Simulation summary

formula	symmetry	functional	result
Cu$_{2}$LuGdO$_{2}$S$_{2}$	P4mm	r2SCAN	energy above the convex hull 42 meV per atom; cohesive energy 5.66 eV atom⁻¹; mass density 7.68 g/cm3
CuNa$_{2}$KF$_{8}$	P$\bar{1}$	r2SCAN	energy above the convex hull 46 meV per atom; cohesive energy 3.26 eV atom⁻¹; mass density 3.19 g/cm3
C$_{16}$H$_{24}$N$_{6}$O$_{6}$S$_{2}$	P$\bar{1}$	r²SCAN+rVV10	energy above the convex hull 132 meV per atom; cohesive energy 4.65 eV atom⁻¹; mass density 1.55 g/cm3
C$_{36}$H$_{24}$Cl$_{4}$N$_{2}$O$_{8}$	P$\bar{1}$	r²SCAN+rVV10	energy above the convex hull 258 meV per atom; cohesive energy 5.25 eV atom⁻¹; mass density 1.63 g/cm3
K3NaTh2O6	C2/c	r2SCAN	energy above the convex hull 3 meV per atom; cohesive energy 5.53 eV atom⁻¹; mass density 5.45 g/cm3; E$_{form}$ (SOC) -2.817 eV atom⁻¹
Li2CoBr4	P2/m	r²SCAN+U	energy above the convex hull 6 meV per atom; mass density 4.04 g/cm3
CaH$_{2}$P$_{2}$O$_{7}$	C2/c	r2SCAN	energy above the convex hull 0.0 meV per atom; cohesive energy 5.11 eV atom⁻¹; mass density 2.50 g/cm3
CrGeRuO$_{6}$	P4$_{2}$nm	r²SCAN+U	energy above the convex hull 15 meV per atom; mass density 5.96 g/cm3
ordered Ba$_{0.25}$Sr$_{0.5}$Ca$_{0.25}$Se	P2/m	r²SCAN+rVV10	energy above the convex hull 40 meV per atom; cohesive energy 4.73 eV atom⁻¹; mass density 4.51 g/cm3
Ba2Cu2S3	C2/m	r²SCAN+rVV10	energy above the convex hull 83 meV per atom; cohesive energy 4.57 eV atom⁻¹; mass density 4.65 g/cm3
MoV$_{2}$Te$_{5}$Se	Cm	r²SCAN+rVV10	energy above the convex hull 134 meV per atom; cohesive energy 3.86 eV atom⁻¹; mass density 6.73 g/cm3; E$_{form}$ (SOC) -0.403 eV atom⁻¹
BaIrF6	R-3	r2SCAN	energy above the convex hull 68 meV per atom; cohesive energy 4.46 eV atom⁻¹; mass density 5.61 g/cm3; E$_{form}$ (SOC) -2.688 eV atom⁻¹